{"compound": "Ba8PtGa2", "space_group": "C2/m", "method": "r2SCAN+rVV10", "plasma frequency [eV]": 1.37, "rms Fermi velocity [×10⁵ m/s]": 2.41, "resistivity times mean free path [×10⁻¹⁶ Ω m²]": 69.2, "lowest plasma frequency [eV]": 0.83, "highest plasma frequency [eV]": 1.92, "resistivity times mean free path along best axis [×10⁻¹⁶ Ω m²]": 39.7}